r2SCAN meta-GGA run on Hf2ZrPt4Sb4 [I-42m, no. 121] finished: cell volume V (22 atoms) = 506.7 Å³, volume per atom = 23.03 Å³
r2SCAN meta-GGA run on CeCr4Se8 [R-3m, no. 166] finished: cell volume V (hexagonal axes, 39 atoms) = 920.0 Å³
DFT (PBEsol) run on Hf5Ga3 [I4/mcm] finished: unit cell volume = 606.1 Å³, number of formula units Z = 4
r2SCAN meta-GGA run on Cs2AuO2I [P2_1/m, no. 11] finished: volume of the unit cell = 416.6 Å³, number of formula units Z = 2
r2SCAN meta-GGA run on Rb2SrSnPbSe4 [Cm, no. 8] finished: conventional cell volume = 616.7 Å³, number of atoms in the cell = 18
r2SCAN meta-GGA run on wurtzite cadmium sulfide [P6_3mc, no. 186] finished: cell volume V (4 atoms) = 101.6 Å³
r2SCAN meta-GGA run on gallium phosphate [C2, no. 5] finished: conventional cell volume (Z = 6) = 614.5 Å³, volume per atom = 17.07 Å³
r2SCAN+D3(BJ) run on C2H4FNS [P-1] (remark: doubtful) finished: unit-cell volume (18 atoms) = 196.0 Å³, volume per atom = 10.89 Å³
r2SCAN meta-GGA run on NiSn [P63/mmc] finished: unit cell volume = 68.01 Å³, number of formula units Z = 2
r2SCAN meta-GGA run on Ni4AlSi [P-6, no. 174] finished: conventional cell volume = 197.8 Å³, number of formula units Z = 3
EAM (force field) run on CuAg [P-6m2] finished: conventional cell volume (Z = 1) = 29.84 Å³
HSE06 hybrid DFT run on SnGe5N8 [Pm] finished: unit-cell volume = 181.5 Å³, number of formula units Z = 1
PET-OMAD-S (machine-learned potential) run on Ag4Al3 [Immm, no. 71] finished: unit-cell volume = 225.0 Å³, number of formula units Z = 2, volume per atom = 16.07 Å³
DFT (PBEsol) run on Sc6SbSe5 [C2/m, no. 12] finished: unit cell volume = 490.2 Å³, number of atoms in the cell = 24
HSE06 hybrid DFT run on In10PN [P2/m] finished: conventional cell volume = 289.2 Å³, number of atoms in the cell = 12, volume per atom = 24.10 Å³
DFT (PBEsol) run on Ga5BN6 [P3m1, no. 156] finished: unit cell volume (12 atoms) = 125.8 Å³
HSE06+D3(BJ) run on rhenium hexafluoride [R-3, no. 148] finished: unit-cell volume (hexagonal axes) = 321.5 Å³, number of formula units Z = 3
PET-OMat-S (machine-learned potential) run on Ni [Im-3m] finished: volume of the conventional unit cell = 21.66 Å³, number of atoms in the cell = 2
HSE06 hybrid DFT run on SrMgTi2N4 [P4mm, no. 99] finished: cell volume V = 106.7 Å³, number of formula units Z = 1
MACE-MPA-0+D3(BJ) (machine-learned potential) run on CrO2Cl2 [P2_1, no. 4] finished: cell volume V (Z = 2) = 215.7 Å³, volume per atom = 21.57 Å³
r2SCAN meta-GGA run on PbHg2SeTe2 [Cm, no. 8] finished: unit cell volume = 812.8 Å³, number of atoms in the cell = 24
HSEsol run on Ta4Cu3 [P6/mmm] finished: unit-cell volume (7 atoms) = 104.5 Å³
HSE06 hybrid DFT run on HgCd2S3 [Cc, no. 9] finished: unit cell volume (24 atoms) = 615.4 Å³
PET-OMat-S (machine-learned potential) run on cubic cobalt monogermanide finished: conventional cell volume = 99.93 Å³, number of atoms in the cell = 8
MACE-MPA-0 (machine-learned potential) run on TiMo2Ga2 [P4/mbm, no. 127] finished: cell volume = 154.0 Å³, number of formula units Z = 2, volume per atom = 15.40 Å³
DFT (PBEsol) run on Sr2Au6In [Fm-3m, no. 225] finished: unit cell volume = 832.6 Å³, number of formula units Z = 4
r2SCAN+rVV10 run on Tl2AgNp2Se6 [P-1, no. 2] finished: unit cell volume (11 atoms) = 328.5 Å³
DFT (PBE) run on ScGaN2 [P4/mmm, no. 123] finished: unit cell volume = 43.34 Å³, number of formula units Z = 1, volume per atom = 10.83 Å³
DFT (PBEsol) run on Y6InBiO2 [Fm-3m, no. 225] finished: unit-cell volume (40 atoms) = 850.0 Å³
DFT-LDA run on Au4Pd4Ge [I4/mmm, no. 139] finished: volume of the conventional unit cell = 278.2 Å³, number of formula units Z = 2
PET-OMAD-S+D3(BJ) (machine-learned potential) run on Mg4AsBr5 [P-62m, no. 189] finished: unit-cell volume (10 atoms) = 274.3 Å³, volume per atom = 27.43 Å³
r2SCAN meta-GGA run on ordered PbS0.25Se0.75 [C2/m, no. 12] finished: volume of the unit cell = 460.1 Å³, number of atoms in the cell = 16